As3Ni4Sr2Zn (P-4m2) by r2SCAN → shear modulus 47.1 GPa, Young's modulus 122 GPa, Poisson ratio 0.30, density 6.86 g/cm³, hydrostatic bulk modulus 100 GPa, universal anisotropy index 0.41